Tl2TcBr2Cl4 (I4/mmm)
functional: r2SCAN+rVV10
Néel transition temperature: 18 K
magnetic ordering temperature in the mean-field approximation: 34 K
paramagnetic Curie temperature θp: -87 K
magnon energy bandwidth: 10 meV
highest magnon speed: 7.9 km/s
lowest spin-wave speed c_min: 1.9 km/s

SrAgGe2O6 (#15)
functional: DFT (r2SCAN)
Néel transition temperature: 16 K
magnetic ordering temperature in the mean-field approximation: 26 K
paramagnetic Curie temperature θp: -21 K
magnon energy bandwidth: 15 meV
highest magnon speed: 6.0 km/s
lowest spin-wave speed c_min: 4.5 km/s

CuCrW2O8 (#15)
functional: r2SCAN+U
Néel transition temperature: 7.0 K
magnetic ordering temperature in the mean-field approximation: 11 K
paramagnetic Curie temperature θp: 2.8 K
magnon energy bandwidth: 2.6 meV
highest magnon speed: 0.82 km/s
lowest spin-wave speed c_min: 0.16 km/s

VSbSe4 (#12)
functional: DFT (r2SCAN)
Néel transition temperature: 132 K
magnetic ordering temperature in the mean-field approximation: 254 K
paramagnetic Curie temperature θp: -174 K
magnon energy bandwidth: 93 meV
highest magnon speed: 66 km/s

C14H14MnN10 (#14)
functional: DFT (r2SCAN)
Néel transition temperature: 68 K
magnetic ordering temperature in the mean-field approximation: 164 K
paramagnetic Curie temperature θp: -167 K
magnon energy bandwidth: 17 meV
highest magnon speed: 11 km/s
lowest spin-wave speed c_min: 0.20 km/s

Li8Fe4O11 (P1)
functional: r2SCAN+U
Néel transition temperature: 69 K
magnetic ordering temperature in the mean-field approximation: 172 K
paramagnetic Curie temperature θp: -25 K
magnon energy bandwidth: 28 meV
highest magnon speed: 3.7 km/s
lowest spin-wave speed c_min: 1.2 km/s

Ba3Fe2PtO9 (P63mc)
functional: r2SCAN+U
Néel transition temperature: 176 K
magnetic ordering temperature in the mean-field approximation: 363 K
paramagnetic Curie temperature θp: 290 K
magnon energy bandwidth: 102 meV
highest magnon speed: 2.8 km/s
lowest spin-wave speed c_min: 1.3 km/s

VNi2Pd (I4/mmm)
functional: DFT (r2SCAN)
Néel transition temperature: 117 K
magnetic ordering temperature in the mean-field approximation: 160 K
magnon energy bandwidth: 240 meV
highest magnon speed: 68 km/s

Sr2YCu2CrO8 (#123)
functional: DFT (r2SCAN)
Néel transition temperature: 269 K
magnetic ordering temperature in the mean-field approximation: 425 K
paramagnetic Curie temperature θp: -253 K
magnon energy bandwidth: 479 meV
highest magnon speed: 86 km/s
lowest spin-wave speed c_min: 28 km/s

CaY2MoO6 (P1)
functional: r2SCAN+U
remark: Some of its fitted couplings may be false, so none of these values can be relied on
Néel transition temperature: 5.0 K
magnetic ordering temperature in the mean-field approximation: 6.6 K
paramagnetic Curie temperature θp: -1.7 K
magnon energy bandwidth: 2.1 meV
highest magnon speed: 0.84 km/s
lowest spin-wave speed c_min: 0.39 km/s

CsYMnS3 (Cmcm)
functional: DFT (r2SCAN)
Néel transition temperature: 105 K
magnetic ordering temperature in the mean-field approximation: 273 K
paramagnetic Curie temperature θp: -350 K
magnon energy bandwidth: 33 meV
highest magnon speed: 20 km/s
lowest spin-wave speed c_min: 0.77 km/s

HfZr3Co2 (#42)
functional: DFT (r2SCAN)
Néel transition temperature: 176 K
magnetic ordering temperature in the mean-field approximation: 225 K
magnon energy bandwidth: 227 meV
highest magnon speed: 75 km/s

ZrFe (#221)
functional: DFT (r2SCAN)
Néel transition temperature: 357 K
magnetic ordering temperature in the mean-field approximation: 507 K
paramagnetic Curie temperature θp: 428 K
lowest spin-wave speed c_min: 38 km/s

La2FeRhSi2 (P-4m2)
functional: DFT (r2SCAN)
remark: The state that began with all its spins parallel has lost its moments, and lies 21 meV per spin above this order in r2SCAN, which is far less than parallel spins do in the model. So its spins don't follow the model, and none of these values can be relied on
Néel transition temperature: 452 K
magnetic ordering temperature in the mean-field approximation: 655 K
paramagnetic Curie temperature θp: -339 K
magnon energy bandwidth: 196 meV
highest magnon speed: 80 km/s

MgTiCo2 (P4/mmm)
functional: DFT (r2SCAN)
Néel transition temperature: 501 K
magnetic ordering temperature in the mean-field approximation: 636 K
paramagnetic Curie temperature θp: -106 K
lowest spin-wave speed c_min: 67 km/s

RbKFe2Cl6 (C2/c)
functional: r2SCAN+U+rVV10
Néel transition temperature: 6.5 K
magnetic ordering temperature in the mean-field approximation: 26 K
paramagnetic Curie temperature θp: -28 K

Sr2MnTaO6 (#12)
functional: r2SCAN+U
Néel transition temperature: 47 K
magnetic ordering temperature in the mean-field approximation: 87 K
paramagnetic Curie temperature θp: 35 K
magnon energy bandwidth: 21 meV
highest magnon speed: 5.1 km/s

BaYCuCoO5 (#129)
functional: DFT (r2SCAN)
Néel transition temperature: 413 K
magnetic ordering temperature in the mean-field approximation: 635 K
magnon energy bandwidth: 354 meV
highest magnon speed: 30 km/s
lowest spin-wave speed c_min: 11 km/s

In2VO5 (Cmcm)
functional: r2SCAN+U
Néel transition temperature: 7.2 K
magnetic ordering temperature in the mean-field approximation: 9.7 K
paramagnetic Curie temperature θp: 3.2 K
magnon energy bandwidth: 7.2 meV
highest magnon speed: 1.6 km/s
lowest spin-wave speed c_min: 1.1 km/s

BiGa2RuO8 (Cmmm)
functional: DFT (r2SCAN)
Néel transition temperature: 43 K
magnetic ordering temperature in the mean-field approximation: 67 K
paramagnetic Curie temperature θp: -94 K
magnon energy bandwidth: 47 meV
highest magnon speed: 21 km/s
lowest spin-wave speed c_min: 11 km/s

Ni5Te2O12 (#5)
functional: r2SCAN+U
Néel transition temperature: 22 K
magnetic ordering temperature in the mean-field approximation: 105 K
paramagnetic Curie temperature θp: -55 K
magnon energy bandwidth: 33 meV
highest magnon speed: 5.6 km/s

orthorhombic LuFeO3
functional: DFT (r2SCAN)
Néel transition temperature: 595 K
magnetic ordering temperature in the mean-field approximation: 812 K
paramagnetic Curie temperature θp: -761 K
magnon energy bandwidth: 93 meV
highest magnon speed: 32 km/s
experiment: Néel temperature = 627 K (Fe sublattice ordering)

La2Fe2Si2B (#12)
functional: DFT (r2SCAN)
remark: The state that began with all its spins parallel has lost its moments, and lies 47 meV per spin above this order in r2SCAN, which is far less than parallel spins do in the model. So its spins don't follow the model, and none of these values can be relied on
Néel transition temperature: 296 K
magnetic ordering temperature in the mean-field approximation: 476 K
paramagnetic Curie temperature θp: -790 K
magnon energy bandwidth: 230 meV
highest magnon speed: 110 km/s

Bi2ZnCrO6 (Cm)
functional: r2SCAN+U
Néel transition temperature: 17 K
magnetic ordering temperature in the mean-field approximation: 22 K
paramagnetic Curie temperature θp: 5.7 K
magnon energy bandwidth: 9.4 meV
highest magnon speed: 2.3 km/s
lowest spin-wave speed c_min: 1.2 km/s